Computed values

Compound & Symmetry & System & Method & Result & experiment \\
\hline
CsMnPdF$_{6}$ & P4$_{1}$ & - & r2SCAN+rVV10 & ρ 4.64 g cm⁻³; decomposition energy (negative if stable) 46 meV/atom; E$_{coh}$ 4.04 eV per atom & - \\
ThPb & Cmcm & - & r2SCAN & ρ 11.41 g cm⁻³; decomposition energy (negative if stable) 54 meV/atom; E$_{coh}$ 4.81 eV per atom; DOS at the Fermi level 0.41 per eV per atom & ThPb (tetragonal, related to α-ThSi2, I41/amd): density 12.51 g/cm³ (X-ray density, X-ray powder diffraction) \\
ZrNbC$_{2}$ & Pmmn & m/n superlattice, m = 2, n = 2 & PBEsol & ρ 7.322 g cm⁻³; mean NN distance 2.247 angstrom; cell parameter a 3.212 angstrom; length of lattice vector b 4.561 angstrom; unit-cell edge length c 6.445 angstrom; average bond length from Zr to its 6 closest atoms 2.302 angstrom & - \\
CrBeB & Cmcm & - & PBE & ρ 4.65 g cm⁻³; decomposition energy (negative if stable) 60 meV/atom; E$_{coh}$ 5.00 eV per atom; DOS at the Fermi level 0.59 per eV per atom & - \\
Pb4PrTe5 & R-3m & - & r2SCAN & ρ 7.57 g cm⁻³; decomposition energy (negative if stable) 79 meV/atom; DOS at the Fermi level 0.46 per eV per atom & - \\
ThNi$_{2}$ & Cmmm & - & PBE & ρ 10.49 g cm⁻³; E$_{coh}$ 5.70 eV per atom; DOS at the Fermi level 1.12 per eV per atom & - \\
KAl$_{2}$Ge$_{2}$ & I4/mmm & - & r2SCAN & ρ 3.22 g cm⁻³; E$_{coh}$ 3.33 eV per atom; DOS at the Fermi level 0.30 per eV per atom & - \\
LiF$_{3}$ & I$\bar{4}$m2 & - & PBE & ρ 2.17 g cm⁻³; decomposition energy (negative if stable) 78 meV/atom; E$_{coh}$ 2.67 eV per atom & - \\
ordered Sr$_{0.25}$Ca$_{0.75}$Se & P3m1 & - & PBE & ρ 3.79 g cm⁻³; decomposition energy (negative if stable) 84 meV/atom; E$_{coh}$ 4.19 eV per atom & - \\
ScCo$_{2}$C$_{2}$ & P$\bar{3}$m1 & - & r2SCAN & ρ 6.18 g cm⁻³; decomposition energy (negative if stable) 57 meV/atom; E$_{coh}$ 5.97 eV per atom; DOS at the Fermi level 0.57 per eV per atom & - \\
Li$_{3}$Br$_{2}$Cl & Cmc2$_{1}$ & - & r2SCAN+rVV10 & ρ 2.61 g cm⁻³; decomposition energy (negative if stable) 17 meV/atom; E$_{coh}$ 3.37 eV per atom & - \\
BaGeOS$_{2}$ & P2$_{1}$2$_{1}$2$_{1}$ & - & r2SCAN+rVV10 & ρ 3.95 g cm⁻³; decomposition energy (negative if stable) -1 meV/atom; E$_{coh}$ 4.85 eV per atom & density 3.848 g/cm³ (orthorhombic, calculated from X-ray cell) \\